DFT results

Task: estimate the GGA-PBEsol result for V2PdHgS4 in P312.
Answer: unit cell volume 390.5 Å³, number of atoms in the cell 24 and volume per atom 16.27 Å³

Task: estimate the GGA-PBEsol result for intermetallic Ag$_{3}$Rh in Pm-3m.
Answer: unit-cell volume 63.41 Å³, number of atoms in the cell 4 and volume per atom 15.85 Å³

Q: What does r²SCAN give for D024 Pd$_{3}$Ti in P6$_{3}$/mmc?
A: The unit-cell volume (16 atoms) is 236.2 Å³ and the volume per atom is 14.76 Å³.

Task: estimate the GGA-PBEsol result for Lu$_{2}$ScCuO$_{6}$ (lutetium scandium copper oxide) in P-1.
Answer: unit cell volume (10 atoms) 116.5 Å³

Task: estimate the GGA-PBEsol result for CrB-type CoY.
Answer: volume of the unit cell 153.9 Å³ and number of formula units Z 4

Q: What does r2SCAN+rVV10 give for Co$_{2}$PdNb$_{4}$Se$_{12}$ (cobalt palladium niobium selenide) in C2/m?
A: The unit cell volume (Z = 2) is 810.5 Å³.

Q: What does r2SCAN+U give for VMo$_{2}$O$_{6}$ (vanadium molybdenum oxide) in Pmn2$_{1}$?
A: The conventional cell volume is 197.8 Å³ and the number of formula units Z is 2.

Task: estimate the TPSS result for AsGaInP in P222$_{1}$.
Answer: cell volume 197.8 Å³ and number of formula units Z 2

Task: estimate the HSE result for Ag$_{2}$CdS$_{2}$Se$_{2}$Si in Fmm2.
Answer: cell volume 772.5 Å³ and number of atoms in the cell 32

Q: What does GGA-PBEsol give for TaCuGa2 in P4/mmm?
A: The cell volume (4 atoms) is 57.54 Å³.

Task: estimate the r²SCAN result for intermetallic TiPdAuIn in F-43m.
Answer: unit-cell volume 274.9 Å³, number of formula units Z 4 and volume per atom 17.18 Å³

Task: estimate the r²SCAN result for Li$_{4}$MnNp$_{3}$Se$_{8}$ (lithium manganese neptunium selenide) in R-3m.
Answer: unit cell volume (hexagonal axes) 1115 Å³, number of atoms in the cell 48 and volume per atom 23.22 Å³